When Y2MgPd2 (#71) is calculated with r2SCAN meta-GGA, the L* is 79, the color coordinate a* is -1, the CIELAB b* is 18 and the chroma in the CIE L*a*b* colour space is 18.
We ran r²SCAN+U on Sm2NiMnO6 (#14) and found that its M_tot (excl. 4f) is 5 μB per formula unit and its magnetic polarization J with 4f moments omitted is 0.52 T.
We ran HSE06 with spin–orbit coupling on the Al0.625Ga0.375As0.625Sb0.375/InP interface, coherently strained to (001)-oriented InP and found that its CBM of InP relative to Al0.625Ga0.375As0.625Sb0.375 is -0.645 eV, its VBM of Al0.625Ga0.375As0.625Sb0.375 relative to InP is 0.489 eV, its calculated band gap of Al0.625Ga0.375As0.625Sb0.375 is 1.539 eV and its calculated band gap of InP is 1.384 eV.
When Tl2BeGeTe4 (I-42m) is calculated with r2SCAN meta-GGA, the r2SCAN-calculated gap in the absence of spin-orbit effects is 0.64 eV.
We ran r2SCAN meta-GGA on Sc8In7IrF48 (#148) and found that its B_0 is 14 GPa.
We ran r2SCAN meta-GGA on Pd4Pt5Ga4 (#87) and found that its absorptive part ε_2 of the interband dielectric function averaged from 800 to 2500 nm is 47.
When ThCuIn (F-43m) is calculated with r2SCAN meta-GGA, the per-atom electron population of the occupied Th(6d) states is 3.0, the normalized first moment of the occupied Th 6d projected density of states about E_F is -2.08 eV, the per-atom electron population of the occupied Th(5f) states is 0.4, the normalized first moment of the occupied Th 5f projected density of states about E_F is -1.70 eV, the per-atom electron population of the occupied Cu(3d) states is 9.6 and the normalized first moment of the occupied Cu 3d projected density of states about E_F is -3.51 eV.
When Li4FeCr3O8 (#12) is calculated with HSE06 hybrid DFT, the size of the largest magnetic moment inside any iron atomic sphere is 4.01 μ_B, the size of the largest magnetic moment inside any chromium atomic sphere is 2.46 μ_B and the size of the largest magnetic moment inside any oxygen atomic sphere is 0.11 μ_B.